First-principles data

We ran DFT (r2SCAN) on In on Hf's site next to Y on Hf's site in monoclinic HfO2 in P21/c (remark: the host may rearrange around In_Hf–Y_Hf(0)) and found that its (0/2-) CTL above the VBM is 0.34 eV.
We ran hybrid DFT (HSE06) on a C-on-O substitution (CO) in AgCoO2 (silver cobalt oxide) in P63/mmc, No. 194 (4f site at (1/3, 2/3, 0.16)) (remark: further charges may be stable) and found that its (0/1-) CTL above the VBM is 1.29 eV, its (0/1-) CTL below the CBM is 1.47 eV, its (1-/2-) CTL above the VBM is 2.54 eV and its (1-/2-) CTL below the CBM is 0.21 eV.
When a Si vacancy (VSi) in sphene (TiCaSiO5) in C2/c, No. 15 is calculated with hybrid DFT (HSE06) (remark: further charges may be stable), the (2-/4-) CTL above the VBM is 2.29 eV and the (2-/4-) CTL below the CBM is 2.40 eV.
When the Mg–H complex (Mg_{Si}–H_{i}) in quartz (SiO2) in P3221, No. 154 is calculated with hybrid DFT (HSE06) (remark: Mg_Si–H_i(-3) is lower with its parts further apart; the host may rearrange around Mg_Si–H_i(-3); Mg_Si–H_i(-3) may not be converged), the (1-/3-) CTL above the VBM is 7.56 eV and the (1-/3-) CTL below the CBM is 0.22 eV.
We ran DD-RSH-CAM on Sr on the Ba site (SrBa) in Ba2SrWO6 (barium strontium tungsten oxide) in R-3, No. 148 and found that its (2+/0) CTL above the VBM is 1.99 eV and its (2+/0) CTL below the CBM is 3.76 eV.
We ran DD-RSH-CAM on C on P's site in Ag3Sn2Si3P6 in I-43m and found that its (0/1-) CTL above the VBM is 0.02 eV and its (0/1-) CTL below the CBM is 0.38 eV.
When interstitial Pt in Li2PtH6 in Fm-3m is calculated with hybrid DFT (HSE06) (remark: further charges may be stable), the (1+/0) CTL above the VBM is 2.52 eV, the (1+/0) CTL below the CBM is 1.38 eV, the (0/1-) CTL above the VBM is 3.76 eV, the (0/1-) CTL below the CBM is 0.14 eV, the (1-/2-) CTL above the VBM is 3.77 eV and the (1-/2-) CTL below the CBM is 0.13 eV.
We ran r²SCAN with HSE06 band edges on a Ni-on-vanadium substitution (Ni_{V}) in Ag2VO6As in P-1, No. 2 and found that its (1-/2-) CTL above the VBM is 1.70 eV and its (1-/2-) CTL below the CBM is 1.20 eV.